BaMnNpO5 [C2/c] by r2SCAN+U => sizes of spin moments (with spin-orbit coupling, Mn) 3.96 μB, sizes of spin moments (with spin-orbit coupling, Np) 1.13 μB, net spin moment (with spin-orbit coupling) 5.94 μB per formula unit
In₃Au₁₂Mn [P4/mmm] by DFT (r2SCAN) => sizes of spin moments (with spin-orbit coupling, Mn) 4.35 μB
UAg₂CeO₂Te₂ [P4mm] by DFT (r2SCAN) => sizes of spin moments (with spin-orbit coupling, Ce) 0.98 μB, sizes of spin moments (with spin-orbit coupling, U) 2.16 μB, net spin moment (with spin-orbit coupling) 3.86 μB per formula unit
YCu3Pt4O12 [Im-3] by DFT (r2SCAN) => sizes of spin moments (with spin-orbit coupling, Cu) 0.54 μB, net spin moment (with spin-orbit coupling) 2.14 μB per formula unit
RbNp2F11 [Ibam] by DFT (r2SCAN) => sizes of spin moments (with spin-orbit coupling, Np) 1.63 μB
Pt₅Pd₇ [Cm] by DFT (r2SCAN) => sizes of spin moments (with spin-orbit coupling, Pd) 0.00 μB, sizes of spin moments (with spin-orbit coupling, Pt) 0.00 μB, net spin moment (with spin-orbit coupling) 0.00 μB per formula unit
PuCu₂Na₂S₄ [C2/m] by DFT (r2SCAN) => sizes of spin moments (with spin-orbit coupling, Pu) 3.91 μB
In₂Ti₄Hf₂N [I4/mmm] by DFT (r2SCAN) => sizes of spin moments (with spin-orbit coupling, Ti) 0.59 μB
Re₂OBr₈ [P-1] by r2SCAN+rVV10 => sizes of spin moments (with spin-orbit coupling, Re) 0.56 μB
Tl3PaPu3S8 [R-3m] by r2SCAN+rVV10 => sizes of spin moments (with spin-orbit coupling, Pa) 0.69 μB, sizes of spin moments (with spin-orbit coupling, Pu) 4.57 μB
NpPaNa₂N₄ [P2/m] by DFT (r2SCAN) => sizes of spin moments (with spin-orbit coupling, Np) 1.73 μB
MnTlBr₆ [C2/m] by r2SCAN+U+rVV10 => sizes of spin moments (with spin-orbit coupling, Mn) 4.00 μB